- Ba3InRh2O9 (P63/mmc): DFT (r2SCAN) largest spin moment within a sphere 0.72 μB
- HfMn4Ga (F-43m): DFT (r2SCAN) largest spin moment within a sphere 2.72 μB, best other order less best altermagnet -95 meV per magnetic atom
- WMnAl (I4mm): DFT (r2SCAN) largest spin moment within a sphere 0.53 μB
- AlB12C2 (Cm): DFT (r2SCAN) largest spin moment within a sphere 0.20 μB